DFT results

At the DFT (r2SCAN) level, SrAg3Ga9 (C2/m) shows a unit cell volume of 490.6 Å³ and a number of atoms in the cell of 26. At the DFT (r2SCAN) level, Sc9Bi3C2N (P-3m1) shows a volume of the unit cell (Z = 1) of 280.0 Å³.